Computed values

Compound	Space group	Theory	Remark	Result
nordenskiöldine (CaSnB2O6)	-	r²SCAN	-	net moment per formula unit 0.00 μB
FeB2 (iron diboride)	P6/mmm	BLYP	doubtful: it relaxed to a cell whose proportions differ from the given one's by over 8%	magnetic moment 0.89 μB/formula unit
VNi2Si3	I-42d	r²SCAN	another spin order may be lower	net magnetic moment per formula unit 1.00 μB
Al5Be20CoFe4	I-4	PBEsol	the magnetic order is undecided	total spin moment 2.50 μB/formula unit
Ni2PdCo	P4/mmm	PBEsol+SOC	-	magnetic moment 3.19 μB/formula unit
K2ZnVO4	Cmc21	r²SCAN	another spin order may be lower	net magnetic moment 1.00 μB per formula unit
MnCd2Bi3S6	C2/m	HSE06	not the ground state	magnetic moment 2.95 μB per formula unit
Hg3MgCa2O6	P6_3/mcm	r²SCAN	-	total spin moment 0.00 μB per formula unit